Crystal & Space group & Theory & Unit cell volume [Å³] & Number of formula units Z \\
\hline
Ba2H3Br & P-3m1 & HSE06 hybrid DFT & 131.2 & 1 \\